Simulation summary

Q: What does DFT-r2SCAN give for La3MgC4 [C2/m]?
A: The cell volume V is 286.1 Å³ and the number of formula units Z is 2.

Q: What does DFT-PBEsol give for F₉Sc₂Y [Cmmm]?
A: The cell volume V (Z = 2) is 422.8 Å³.

Task: estimate the r2SCAN+rVV10 result for S₈Ta₅ [C2/m].
Answer: cell volume V (26 atoms) 467.2 Å³

Q: What does SCAN give for spinel Cr₂S₄Zn [Fd-3m]?
A: The cell volume V (Z = 8) is 994.0 Å³.